First-principles data

r2SCAN+U+rVV10 predicts that Cs3Mn2SnBr9 (P-3m1) has a me* of 0.38 m_e.
r2SCAN+rVV10 predicts that C8H10Mn3N8O10 (P2_1/c) has a me* of 12.00 m_e.
r2SCAN+U+rVV10 gives lithiophorite (LiMn3Al2O6(OH)6) a me* of 3.10 m_e.
r2SCAN+rVV10 predicts that Cs2TiI6 (Fm-3m) has a me* of 2.00 m_e.
r2SCAN predicts that TbEr(PO4)2 (I-4m2) has a me* of 1.60 m_e.
r2SCAN+rVV10 gives BeGa2Te4 (I-4) a me* of 0.43 m_e.
HSE06 with spin-orbit coupling where it matters, over all directions predicts that TiSnO4 (Cmmm) has a me* of 0.70 m_e.
r2SCAN+rVV10 predicts that PbOsCl6 (C2/c) has a me* of 16.00 m_e.
r2SCAN+rVV10 predicts that Tl2PaI4Br2 (C2/m) has a me* of 5.60 m_e.
r2SCAN predicts that Tl4UO5 (I4/m) has a me* of 48.00 m_e.
r2SCAN predicts that SrCa2V2O8 (R-3m) has a me* of 2.80 m_e.
r2SCAN+U+rVV10 gives BaCaMn2Cl8 (P-3) a me* of 2.00 m_e.
r2SCAN predicts that Ga2Al2TeSe5 (P1) has a me* of 0.30 m_e.
r2SCAN predicts that CsKNaP (P-3m1) has a me* of 0.19 m_e.
r2SCAN gives Cd4HgSeTe4 (Imm2) a me* of 0.06 m_e.
r2SCAN+D4 predicts that CsCaP (P4/nmm) has a me* of 0.55 m_e.
r2SCAN+rVV10 predicts that SrB2H6 (R3m) has a me* of 1.80 m_e.
r2SCAN+rVV10 predicts that Na2TlNp3Te6 (C2/m) has a me* of 0.56 m_e.
HSE06+D3 predicts that C5N4 (R3c) (+2.25% shear strain between [1-100] and [11-20]) (remark: doubtful) has a me* of 2.48 m_e.
r2SCAN+U+rVV10 predicts that Cs5FeO4 (P2_1/c) has a me* of 0.56 m_e.
r2SCAN+rVV10 gives YAgTe2 (P21/c) a me* of 0.72 m_e.
AM05 gives Ga3AlAsSb2P (Pm) (remark: doubtful) a me* of 0.06 m_e.
mBJ predicts that SrNb2O6 (P-31m) (biaxially strained by -1.6% in the (0001) plane) (remark: doubtful) has a me* of 2.04 m_e.
r2SCAN predicts that LaCrPoO6 (P-31c) has a me* of 4.00 m_e.
r2SCAN+rVV10 predicts that Li3YBr4Cl2 (C2) has a me* of 1.70 m_e.
r2SCAN predicts that TbLuCu2O2Se2 (P4mm) has a me* of 0.26 m_e.
r2SCAN+rVV10 gives Ge2OF4 (Cc) a me* of 1.90 m_e.
r2SCAN+rVV10 gives CdInICl2 (P2_1/m) a me* of 0.86 m_e.
r2SCAN+rVV10 predicts that RbAuPuS3 (Cmcm) has a me* of 6.10 m_e.
PBEsol predicts that Sc4In3N7 (I4/mmm) ((001)-plane biaxial strain: +1%, cell clamped out of plane) has a me* of 0.30 m_e.
r2SCAN+rVV10 gives Na2BaGeTe4 (I-42m) a me* of 0.33 m_e.
r2SCAN+U+rVV10 gives PbMn2Br6 (C2/m) a me* of 0.83 m_e.